With r²SCAN+rVV10, we obtain for InCdF3 [P4/nmm, tetragonal] a conventional cell volume of 151.3 Å³ and a number of atoms in the cell of 10. With MACE-MPA-0+D3(BJ) (machine-learned potential), we obtain for Cu2Sc2Sr3O5S2 [I4/mmm, tetragonal] a volume of the unit cell (Z = 2) of 424.7 Å³. Calculations on Ga2AgCuSe4 [I-4, tetragonal] with MS1 yield a conventional cell volume of 375.5 Å³, a number of atoms in the cell of 16 and a volume per atom of 23.47 Å³. Calculations on PbAlAg2La [P4/mmm, tetragonal] with r2SCAN meta-GGA yield a unit cell volume (Z = 2) of 239.3 Å³. Calculations on Sb2AsS2 [C2/m, monoclinic] with r²SCAN+rVV10 yield a unit cell volume of 491.2 Å³ and a number of atoms in the cell of 20. Calculations on MnCo2Ge [Fm-3m] with DFT-LDA yield a unit cell volume (16 atoms) of 176.4 Å³. Calculations on La2Hf2O7 [C2/m] with r2SCAN meta-GGA yield a volume of the conventional unit cell of 397.2 Å³, a number of atoms in the cell of 22 and a volume per atom of 18.05 Å³. Calculations on Ga5P2As2Sb [I-4m2] with DFT (PBEsol) yield a unit cell volume of 453.3 Å³ and a number of atoms in the cell of 20. Calculations on GaNiPt4 [Cmmm, orthorhombic] with PET-OMat-S (machine-learned potential) yield a unit-cell volume (Z = 2) of 174.7 Å³ and a volume per atom of 14.56 Å³. With r²SCAN+rVV10, we obtain for AuSb3 [R-3m, rhombohedral] a conventional cell volume (hexagonal axes, Z = 3) of 306.2 Å³. With optB88-vdW, we obtain for erniggliite (Tl2As2SnS6) a volume of the conventional unit cell of 294.4 Å³ and a number of atoms in the cell of 11. With DFT (PBEsol), we obtain for TaFeSr2O6 [Fm-3m, cubic] (remark: not the ground state) a conventional cell volume of 496.6 Å³ and a number of atoms in the cell of 40. Calculations on Sn2Mg4SiGeN8 [P1, triclinic] with SevenNet-0 (machine-learned potential) yield a volume of the unit cell of 206.1 Å³ and a number of formula units Z of 1. Calculations on Hg2CdMgS4 [P3m1, trigonal] with r2SCAN meta-GGA yield a unit cell volume (16 atoms) of 401.5 Å³. With r²SCAN+rVV10, we obtain for Zn7Cd3Cl16 [Pm, monoclinic] a volume of the unit cell (26 atoms) of 628.4 Å³ and a volume per atom of 24.17 Å³. With r2SCAN meta-GGA, we obtain for Ni4GeSi3 [Pm, monoclinic] a unit cell volume of 97.92 Å³ and a number of atoms in the cell of 8. With DFT (PBE), we obtain for K3SbNb2O9 [P4/mmm, tetragonal] a unit-cell volume (Z = 1) of 195.3 Å³. Calculations on cobalt digermanide [I4/mmm, tetragonal] with DFT (PBEsol) yield a volume of the unit cell of 82.45 Å³ and a number of atoms in the cell of 6. With r²SCAN+rVV10, we obtain for RhLiRb2Br6 [P-3m1, trigonal] a conventional cell volume (10 atoms) of 287.8 Å³. With DFT (PBEsol), we obtain for Pd5Ba [P6/mmm, hexagonal] a volume of the conventional unit cell (6 atoms) of 112.1 Å³ and a volume per atom of 18.68 Å³. Calculations on Ta3Zr3CN2 [P3m1] with HSE06 hybrid DFT yield a volume of the conventional unit cell (9 atoms) of 132.8 Å³ and a volume per atom of 14.76 Å³. Calculations on CuCa2Si [Amm2, orthorhombic] with PET-OMAD-S (machine-learned potential) yield a unit cell volume (8 atoms) of 187.7 Å³ and a volume per atom of 23.46 Å³. Calculations on IrMoGe2 [P2_1, monoclinic] with DFT (PBEsol) yield a volume of the unit cell of 119.3 Å³, a number of atoms in the cell of 8 and a volume per atom of 14.91 Å³. Calculations on tetragonal cerium dicarbide [I4/mmm, tetragonal] with DFT (PBE) yield a conventional cell volume (Z = 2) of 89.82 Å³. With PET-OMat-S (machine-learned potential), we obtain for cubic potassium calcium fluoride a cell volume V (Z = 1) of 89.92 Å³. With PET-MAD-S 1.6 (machine-learned potential), we obtain for Zr2S [P-3m1, trigonal] a unit cell volume (Z = 1) of 60.95 Å³. With PET-OMat-S (machine-learned potential), we obtain for Mn3Pt [Pm-3m] (remark: not the ground state) a unit-cell volume (4 atoms) of 52.34 Å³ and a volume per atom of 13.08 Å³. With optB88-vdW, we obtain for In2PtIrMg4 [P-6m2, hexagonal] a unit cell volume (8 atoms) of 159.7 Å³. With GFN1-xTB (tight binding), we obtain for Bi4SeSTe4 [Pm, monoclinic] a unit-cell volume of 280.2 Å³, a number of formula units Z of 1 and a volume per atom of 28.02 Å³. Calculations on pyrite-type ruthenium dioxide with r2SCAN meta-GGA yield a unit cell volume (12 atoms) of 113.9 Å³. With r²SCAN+rVV10, we obtain for SnKCs2Sb2 [Ibam, orthorhombic] a unit cell volume of 1024 Å³ and a number of formula units Z of 4. Calculations on SrMnO6S [P2_1/m, monoclinic] with r²SCAN+U yield a volume of the conventional unit cell of 231.8 Å³ and a number of atoms in the cell of 18.